DFT results

(100)-oriented BaCaZnP₂ surface (Cmc2₁), BaCaZnP₂ termination above BaCaZnP₂, from the bulk band edges; HSE06 hybrid DFT; surface ionization energy: 3.81 eV
Sn₃W(PO₄)₆ (R3); r2SCAN meta-GGA; mean on site force constant (Sn): 473 N/m; mean on site force constant (W): 790 N/m; mean on site force constant (P): 1019 N/m; mean on site force constant (O): 375 N/m
calcium hexafluorosilicate (P-31c); r2SCAN meta-GGA; bulk modulus: 21 GPa
Cd₂BeO₃ (Cmc2₁), electrons in the conduction band; HSE06+SOC; highest power factor over relaxation time (300 K): 2.2 ×10¹⁰ W/(m K² s); highest power factor over relaxation time (600 K): 6.1 ×10¹⁰ W/(m K² s); highest power factor over relaxation time (900 K): 11 ×10¹⁰ W/(m K² s)
Eu₃Ag₂In₉ (Immm); r2SCAN meta-GGA; mean Bader charge (Eu): 1.25 e; mean Bader charge (Ag): -0.44 e; mean Bader charge (In): -0.32 e
palladium selenite (C2/m), O-site N (N(O)), 4i site at (0.11, 0, 0.87), in equilibrium with the host's decomposition products; r2SCAN+rVV10 with HSE06 band edges; formation energy with Fermi level in mid gap: 2.62 eV
InGe₂SbTe₅ (P3m1); r2SCAN+rVV10; interband ε2 (3 eV): 23; interband ε2 (5 eV): 4.7
lithium tetramolybdate (P-1); r2SCAN meta-GGA; mean electron mass: 5.40 electron masses
Cd₃BeS₄ (I-42m), electrons in the conduction band; HSE06+SOC; highest power factor over relaxation time (300 K): 1.9 ×10¹⁰ W/(m K² s); highest power factor over relaxation time (600 K): 5.1 ×10¹⁰ W/(m K² s); highest power factor over relaxation time (900 K): 9.1 ×10¹⁰ W/(m K² s)
C₇H₁₃N₃O₃ (P2₁); r2SCAN+rVV10; mean Bader charge (C): 0.77 e; mean Bader charge (H): 0.17 e; mean Bader charge (O): -1.26 e; mean Bader charge (N): -1.25 e
α-nickel pyrophosphate (P2₁/c); r2SCAN+U; volume: 10.8 Å³ per atom
Ga₂GeSe (I-42d), missing Ge atom (v(Ge)); r2SCAN with HSE06 band edges (remark: further charges may be stable); transition level above valence band (+2/0): 0.18 eV; transition level below conduction band (+2/0): 1.02 eV; transition level above valence band (0/-2): 0.57 eV; transition level below conduction band (0/-2): 0.63 eV
Sr₂BiInTe₅ (Cmc2₁); r2SCAN+rVV10; mean Bader basin volume (Sr): 21.1 Å³; mean Bader basin volume (Bi): 26.4 Å³; mean Bader basin volume (In): 22.9 Å³; mean Bader basin volume (Te): 43.7 Å³
CuInSe₂(110) [I-42d] with a SrCuAs(10-12) [P6₃/mmc] overlayer; r2SCAN+rVV10; work of separation: 1.24 J/m²; shortest distance across: 2.35 Å; interface dipole: -1.49 eV
La₂Ni₄AgSn₃ (P-4m2); r2SCAN meta-GGA; plasma frequency: 3.77 eV; rms Fermi velocity: 3.86 ×10⁵ m/s; resistivity times mean free path: 14.5 ×10⁻¹⁶ Ω m²; lowest plasma frequency: 2.80 eV; highest plasma frequency: 4.17 eV; resistivity times mean free path along best axis: 11.9 ×10⁻¹⁶ Ω m²
Ti₃Cu₄Sn₄ (Immm); r2SCAN meta-GGA; electrons per atom (filled shells, Sn 5p): 3.3; band centre from the Fermi level (filled shells, Sn 5p): -3.50 eV